At the r2SCAN with HSE06's shift level, a-Si73C8H19 (at.%, 1.978 g/cc) (remark: a learned potential made the glass; this method failed a lab check: refractive index) shows a refractive index at 633 nm of 3.689.
According to r2SCAN with HSE06's shift, amorphous In55Sn28Ga17 oxide (remark: a learned potential made the glass) has a refractive index at 633 nm of 2.103.
At the r2SCAN with HSE06's shift level, a-Si93H7 (at.%, 2.326 g/cc) (remark: a learned potential made the glass; this method failed a lab check: refractive index) shows a refractive index at 633 nm of 4.132.
According to r2SCAN with HSE06's shift, amorphous Zn56Ga26Al10In8 oxide (remark: a learned potential made the glass) has a refractive index at 633 nm of 1.954.